First-principles data

With r2SCAN+U, we obtain for orthorhombic Co$_6$Cu$_2$Sr$_7$BaO$_{24}$ in Amm2 an occupation n_5p per Ba atom of 5.9, a centre of gravity of the occupied Ba 5p states with respect to the Fermi energy of -9.95 eV, an occupation n_3d per Cu atom of 9.0, a centre of gravity of the occupied Cu 3d states with respect to the Fermi energy of -3.16 eV, an occupation n_3d per Co atom of 6.8 and a centre of gravity of the occupied Co 3d states with respect to the Fermi energy of -4.90 eV. With r2SCAN, we obtain for monoclinic AlGa$_2$Ho$_4$Si$_2$ in C2/m a crystal density of 7.60 g/cm³, an E$_{compound}$ − E$_{competing}$ phases of 85 meV atom⁻¹ and a Fermi-level density of states of 0.48 per eV per atom. With LDA, we obtain for triclinic C$_4$N$_5$S$_3$ in P$\bar{1}$ (+1% strain applied along the [010] axis) a calculated bandgap of 0.00 eV. With r2SCAN, we obtain for rhombohedral V$_2$CO in R$\bar{3}$m a calculated bandgap of 0.00 eV. With r2SCAN+U, we obtain for Fr2PuBr6 in Fm-3m an average net Bader charge per Fr atom of 0.88 e, an average net Bader charge per Pu atom of 2.09 e and an average net Bader charge per Br atom of -0.64 e. Calculations on holes in Pb3Mg3(TeO6)(PO4)2 in P321 with r2SCAN + spin-orbit coupling yield a Seebeck coefficient at 900 K and a carrier concentration of 1e+18 cm⁻³ of 776 uV/K, a Seebeck coefficient at 900 K and a carrier concentration of 1e+19 cm⁻³ of 578 uV/K, a Seebeck coefficient at 900 K and a carrier concentration of 1e+20 cm⁻³ of 380 uV/K and a Seebeck coefficient at 900 K and a carrier concentration of 1e+21 cm⁻³ of 184 uV/K. Calculations on tetragonal GaTlTe$_2$ in I4/mcm (at 300 kelvin) with r2SCAN+rVV10 yield a 50% thermal conductivity accumulation frequency of 43 cm-1 and a 90% thermal conductivity accumulation frequency of 189 cm-1. With rev-vdW-DF2, we obtain for Fe2CoGa in F-43m a spin magnetic moment μ$_S$ on the iron atom of 2.56 Bohr magnetons and a spin magnetic moment μ$_S$ on the cobalt atom of 1.07 Bohr magnetons.